Within DFT-HSE06, a (001)-oriented RhMg2Sr surface [Cmcm] (4.0 Å film) (remark: doubtful: the k-mesh, or the interpolation on it, may be too coarse) is found to have a work function Φ of 3.4 eV.

Within DFT-r2SCAN, a (110)-oriented Al18W2Mg3 surface [Fd-3m] (3 Al termination above 2 Al) is found to have a work function Φ of 4.2 eV.

a (100)-oriented cubic Laves phase Pd2Ca surface (Ca termination above 2 Pd) was studied in DFT-r2SCAN, where its work function Φ equals 2.8 eV.

Within DFT-r2SCAN, the (20-1) surface of Sc2RuSi2 [C2/m] (ending in Sc over Si) is found to have a work function Φ of 3.2 eV.

a (110)-oriented Cr2MoW3 surface [P4/mmm] (6.5 Å film) was studied in BLYP, where its work function Φ equals 4.1 eV.

Within DFT-HSE06, a (110)-cut slab of InNiPdY (about 9 Å thick, with Pb for the outermost In) is found to have a work function Φ of 3.3 eV.

Within DFT-r2SCAN, a (116)-oriented Cu2ErGe2 surface [I4/mmm] is found to have a work function Φ of 4.1 eV.

The (100) surface of Mn3Ta2S8 [Pbam] (ending in S over Mn, S, S, Ta and S) was studied in DFT-r2SCAN, where its work function Φ equals 5.0 eV.

Within DFT-r2SCAN, a (100)-oriented Ru3PaB surface [Pm-3m] is found to have a work function Φ of 3.5 eV.

Within DFT-r2SCAN, a (11-21)-oriented Rh3YB2 surface [P6/mmm] (Rh termination above YRh2B2) is found to have a work function Φ of 4.2 eV.

The (001) surface of ZrIr [Pnma] was studied in DFT-r2SCAN, where its work function Φ equals 4.0 eV.

Within r2SCAN+rVV10, the (110) surface of antiperovskite Sr3SnO [Pm-3m] (ending in half a plane of Sr over SrSnO) is found to have a work function Φ of 1.8 eV.

a (0001)-oriented Bi8Se3 surface [R-3m] (Bi termination above Bi, Bi, Bi and Se) was studied in r2SCAN+rVV10, where its work function Φ equals 4.2 eV.